Calculated properties

## CuMo2O6 (space group P-1)
r2SCAN+U results
volume of the unit cell (18 atoms): 251.6 Å³

## Pt2SnSi2 (space group P6_3/mmc)
r²SCAN results
volume of the unit cell (Z = 2): 176.3 Å³
volume per atom: 17.63 Å³

## InSeO3F (space group P21/m)
r²SCAN results
volume of the unit cell: 180.4 Å³
number of atoms in the cell: 12

## La4ScGa3O12 (space group P-1)
r²SCAN results
volume of the unit cell (20 atoms): 244.1 Å³

## ordered HgSe0.75S0.25 (space group P-43m)
PBE results
volume of the unit cell: 237.2 Å³
number of atoms in the cell: 8

## elpasolite K2NaCrF6
r2SCAN+rVV10 results
volume of the unit cell (Z = 4): 547.6 Å³
volume per atom: 13.69 Å³

## Ta2Mn2Ir3Rh (space group Fmmm)
MACE-MPA-0 (machine-learned potential) results
volume of the unit cell (Z = 4): 472.0 Å³

## TaRu2Si (space group P4/mmm)
PET-OMAD-S (machine-learned potential) results
volume of the unit cell: 55.32 Å³
number of formula units Z: 1

## PbAuCl3 (space group P21/c)
r2SCAN+rVV10 results
volume of the unit cell: 507.6 Å³
number of atoms in the cell: 20

## CdI2-type VCl2 (space group P-3m1)
PBE results
volume of the unit cell: 74.43 Å³
number of atoms in the cell: 3

## VMoN2 (space group Imm2)
PBE results
volume of the unit cell (Z = 2): 75.45 Å³

## RbK2CmV2O8 (space group P-3m1)
r²SCAN results
volume of the unit cell: 241.4 Å³
number of atoms in the cell: 14

## NbIrZn (space group Cmcm)
r²SCAN results
volume of the unit cell (Z = 4): 188.9 Å³
volume per atom: 15.74 Å³

## TiTa2Nb4 (space group C2/m)
r²SCAN results
volume of the unit cell: 250.3 Å³
number of formula units Z: 2
volume per atom: 17.88 Å³

## CsNaCo4As4 (space group P4/mmm)
r²SCAN results
volume of the unit cell: 191.1 Å³
number of formula units Z: 1

## CuSiO3 (space group Pmma)
r2SCAN+D4 results
volume of the unit cell: 112.8 Å³
number of formula units Z: 2